DFT results

According to PBE+D3(BJ), monoclinic Mo$_{2}$W$_{2}$Te$_{3}$SSe$_{4}$ (No. 6) has a unit cell volume of 252.4 Å³ and a number of formula units Z of 1.